PBEsol gives Hg2Mn2SeTe3 (P3m1) a volume of the unit cell of 248.5 Å³ and a number of atoms in the cell of 8. PBE predicts that As2Sb2SeTe5 (Pm) has a volume of the unit cell of 311.2 Å³, a number of formula units Z of 1 and a volume per atom of 31.12 Å³. r2SCAN predicts that HgMnSSe (Cm) has a volume of the unit cell of 410.8 Å³ and a number of formula units Z of 4. r2SCAN predicts that Hf3MoW2N6 (R32) has a volume of the unit cell (hexagonal axes, Z = 3) of 453.1 Å³. r2SCAN predicts that NaO4Ti2 (Cmcm) has a volume of the unit cell of 286.4 Å³, a number of atoms in the cell of 28 and a volume per atom of 10.23 Å³. PBEsol gives Pd3AgCu2Au2In4 (P3m1) a volume of the unit cell of 198.7 Å³, a number of atoms in the cell of 12 and a volume per atom of 16.56 Å³. BLYP gives Bi2Cl8Hg3S2 (C2/m) a volume of the unit cell of 933.0 Å³, a number of formula units Z of 2 and a volume per atom of 31.10 Å³. r2SCAN+D3(BJ) predicts that Nb2S4Se2W (P-6m2) has a volume of the unit cell of 181.7 Å³ and a number of formula units Z of 1.